We ran DFT (r2SCAN) on PtF4 (Fdd2) and found that its shear modulus of elasticity is 20.0 GPa, its Young's modulus is 51.9 GPa, its lateral contraction ratio ν is 0.29, its ρ is 7.07 g cm⁻³, its bulk modulus is 36.0 GPa and its universal anisotropy is 1.5. When it is measured, the density is 7.08 g/cm³.
When NiGa<sub>4</sub>Al (No. 140) is calculated with DFT (r2SCAN), the shear modulus of elasticity is 59.0 GPa, the Young's modulus is 147 GPa, the lateral contraction ratio ν is 0.25, the ρ is 6.49 g cm⁻³, the bulk modulus is 96.8 GPa and the universal anisotropy is 0.15.